{"formula": "amorphous As44Ge22Se34", "xc": "r2SCAN with HSE06's shift", "remark": "a learned potential made the glass", "refractive index n at λ = 1550 nm": 3.295}